Computed values

According to r²SCAN, Ni2In-type Zr2Al has an isochoric heat capacity (50 K) of 18.9 J/(mol K), an isochoric heat capacity (100 K) of 44.4 J/(mol K), an isochoric heat capacity (200 K) of 63.9 J/(mol K), an isochoric heat capacity (298 K) of 69.6 J/(mol K), an isochoric heat capacity (600 K) of 73.5 J/(mol K) and an isochoric heat capacity (1000 K) of 74.4 J/(mol K).
According to r²SCAN, harmonic, tetragonal V5MoGe2 (space group P-4m2, #115) has a ratio of the lowest phonon gap's upper edge to its lower (1 if there is no gap) by r2SCAN of 1, a zero-point energy by r2SCAN of 39.3 meV per atom and a vibrational entropy at 298 K by r2SCAN of 212.8 J/(mol K).
According to PBEsol, harmonic, at constant volume, trigonal Tb11CdAuGe8Si3O42 (space group P-3m1, #164) (element: Ge) has a harmonic heat capacity at 298 K by PBEsol of 1228 J/(mol K).
At the a learned potential, harmonic, at constant volume, without any electrons' part, on a structure that the potential relaxed and DFT didn't level, triclinic AlCrV2O8 (space group P-1, #2) shows a harmonic heat capacity at 298 K by a learned potential of 206 J/(mol K).
At the r²SCAN level, tetragonal MnNi15Zn4 (space group P4/mmm, #123) shows an energy above hull of 19 meV/atom, a cohesive energy of 4.07 eV/atom, a states at Fermi level of 0.65 per eV per atom, an unenhanced Sommerfeld coefficient of 30.6 mJ/(mol K²) and a density of 9.01 g/cm³.
According to r²SCAN, trigonal ScZr2N3 (space group P-3m1, #164) has an energy above hull of 12 meV/atom, a cohesive energy of 7.00 eV/atom, a states at Fermi level of 0.26 per eV per atom, an unenhanced Sommerfeld coefficient of 3.66 mJ/(mol K²) and a density of 6.30 g/cm³.
According to r²SCAN, tetragonal Cr2AgAu9 (space group P4/mmm, #123) has an energy above hull of 18 meV/atom, a cohesive energy of 3.45 eV/atom, a states at Fermi level of 0.28 per eV per atom, an unenhanced Sommerfeld coefficient of 8.0 mJ/(mol K²), a density of 15.98 g/cm³ and a formation energy with spin-orbit coupling of -0.071 eV/atom.
At the r²SCAN+rVV10 level, tetragonal NpTe2 (space group P4/nmm, #129) shows a cohesive energy of 4.52 eV/atom, a states at Fermi level of 0.20 per eV per atom, an unenhanced Sommerfeld coefficient of 1.41 mJ/(mol K²), a density of 9.09 g/cm³ and a formation energy with spin-orbit coupling of -1.139 eV/atom.
At the r²SCAN+rVV10, harmonic level, monoclinic Cs2RbBi2Ta3O12 (space group P2_1/m, #11) shows a ratio of the lowest phonon gap's upper edge to its lower (1 if there is no gap) by r2SCAN of 1.01, a zero-point energy by r2SCAN of 55.4 meV per atom and a vibrational entropy at 298 K by r2SCAN of 560 J/(mol K).
According to r²SCAN, tetragonal Zr3Ge2 (space group P4/mbm, #127) has an energy above hull of 0.0 meV/atom, a cohesive energy of 5.86 eV/atom, a states at Fermi level of 0.76 per eV per atom, an unenhanced Sommerfeld coefficient of 9.00 mJ/(mol K²) and a density of 7.14 g/cm³.
At the r²SCAN level, orthorhombic Rh6GaAl5 (space group Cmmm, #65) shows an energy above hull of 1 meV/atom, a cohesive energy of 5.55 eV/atom, a states at Fermi level of 0.24 per eV per atom, an unenhanced Sommerfeld coefficient of 6.7 mJ/(mol K²) and a density of 8.58 g/cm³.
According to r²SCAN, orthorhombic Sc4As3Te (space group Cmmm, #65) has an energy above hull of 36 meV/atom, a cohesive energy of 4.92 eV/atom, a states at Fermi level of 0.27 per eV per atom, an unenhanced Sommerfeld coefficient of 5.04 mJ/(mol K²), a density of 5.10 g/cm³ and a formation energy with spin-orbit coupling of -1.542 eV/atom.
According to r²SCAN, tetragonal HfZrNb2Ge2 (space group I4mm, #107) has an energy above hull of 5 meV/atom, a cohesive energy of 6.18 eV/atom, a states at Fermi level of 0.45 per eV per atom, an unenhanced Sommerfeld coefficient of 6.36 mJ/(mol K²), a density of 9.02 g/cm³ and a formation energy with spin-orbit coupling of -0.732 eV/atom.
According to PBEsol+DMFT, hexagonal Ti4NiGaN2 (space group P-6m2, #187) (-1.5% [1-100] uniaxial strain) has an electronic heat capacity coefficient γ of 16.792 mJ/(mol K²).
At the r²SCAN+rVV10 level, rhombohedral Y8IrGe3Te4 (space group R-3m, #166) shows an energy above hull of 50 meV/atom, a cohesive energy of 5.38 eV/atom, a states at Fermi level of 0.39 per eV per atom, an unenhanced Sommerfeld coefficient of 14.7 mJ/(mol K²), a density of 6.24 g/cm³ and a formation energy with spin-orbit coupling of -1.334 eV/atom.
At the PBEsol+DMFT level, tetragonal ScRh4(110) (space group I4/m, #87) (slab thickness = 4.3 Å) shows an electronic heat capacity coefficient γ of 28.180 mJ/(mol K²).